Simulation summary

crystal & space group & system & functional & remark & result \\
\hline
sodium tantalate & Cmmm & - & DFT-LDA & - & electron effective mass m* 0.47 m0 \\
manganese scandium sulfide MnSc$_{2}$S$_{4}$ & Fd-3m & - & r²SCAN & - & average potential for lithium uptake down to 0.05 V 0.63 V; Li storage capacity down to 0.05 V 785 mAh/g; ΔV/V$_{0}$ after Li uptake to a lower cutoff of 0.05 V 66 % \\
calcium thulium indium chloride CaTmInCl$_{6}$ & P-31c & - & HSE & 4f levels left out & theoretical E$_{g}$ (direct) 4.71 eV \\
indium hafnium fluoride InHf$_{3}$F$_{15}$ & R-3c & - & r²SCAN & - & In-site V$_{zz}$ -1.11 ×10²¹ V/m²; In-site field-gradient asymmetry parameter 0.00; modulus of the indium nuclear quadrupole coupling e²Qq/h 20.6 MHz; frequency of the uppermost In NQR line 3.44 MHz; Hf-site V$_{zz}$ -10.4 ×10²¹ V/m²; Hf-site field-gradient asymmetry parameter 0.63 \\
cesium scandium selenide CsScSe$_{2}$ & R-3m & - & r²SCAN & - & mean atomic volume 29 Å^3/atom \\
Sb2Te5 & C2/m & holes & HSE06 + spin-orbit coupling & - & absolute Seebeck coefficient S(T = 300 K) at doping level N = 1e+18 cm⁻³ 425 uV/K; absolute Seebeck coefficient S(T = 300 K) at doping level N = 1e+19 cm⁻³ 232 uV/K; absolute Seebeck coefficient S(T = 300 K) at doping level N = 1e+20 cm⁻³ 81 uV/K \\
AgInO$_{2}$(01-12) with a ZrGeO$_{4}$(001) overlayer & - & - & r²SCAN+rVV10 & - & work of separation 1.17 J/m2; shortest film–substrate distance 2.05 Å; interface dipole (ID) 1.44 eV \\
LaYCu2O2S2 & P4mm & holes & r²SCAN + spin-orbit coupling & - & maximum S²σ/τ at 300 K 12 ×10¹⁰ W/(m K² s); maximum S²σ/τ at 600 K 24 ×10¹⁰ W/(m K² s); maximum S²σ/τ at 900 K 35 ×10¹⁰ W/(m K² s) \\
Ce3FeN & Pm-3m & - & GGA-PBEsol & not the ground state & volumetric mass density 7.756 g/cc; average nearest-neighbor distance 2.554 Å; lattice parameter a 4.717 Å; mean distance between the iron site and the 12 closest atoms 3.335 Å \\
cadmium manganese telluride Cd$_{4}$MnTe$_{5}$ & I-4 & - & Boltzmann equation in r²SCAN & without scattering by spins & κ$_{L}$ anisotropy (max/min) at 300 K from the r²SCAN phonon BTE 1.06; minimum principal component of κ$_{ph}$(300 K) from the BTE at the r²SCAN level 4.74 W/mK; κ$_{l}$,avg (300 K, phonon BTE, r2SCAN) 4.93 W/mK; isotropically averaged lattice contribution to the thermal conductivity for a crystallite size of 50 nm at 300 K (DFT, r2SCAN) 1.4 W/mK \\
rubidium dibromoiodide & R-3m & lattice parameters set to KIBr$_{2}$ values & PBEsol+D3 & - & theoretical direct band gap 2.022 eV \\
C$_{22}$H$_{16}$F$_{6}$N$_{4}$O$_{8}$S$_{2}$U & P-1 & - & r²SCAN+rVV10 shifted to the HSE06 gap & - & 589 nm refractive index along an indicatrix axis inclined at 40° to b 1.58; principal index of refraction at λ = 589 nm with vibration direction 31° from c 1.83; refractive index at 589 nm in a direction 32° from the a axis 1.97 \\